First-principles data

Hf5Ge2Sb2 (space group #64)
functional: r2SCAN
average interband ε2 from 800 to 2500 nm: 39.0
mean absorption cross section per unit volume of a small sphere in water at wavelengths from 700 to 1350 nm: 5.8 μm² per μm³
mean absorption cross section per unit volume of a small sphere in water at wavelengths from 400 to 700 nm: 14.8 μm² per μm³